Computed values

Formula & Symmetry & Method & Unit cell volume (24 atoms) [Å³] & Volume per atom [Å³] \\
\hline
Li$_{5}$(HF$_{2}$)F$_{4}$ & #5 & hybrid DFT (HSE06) & 206.6 & 8.610 \\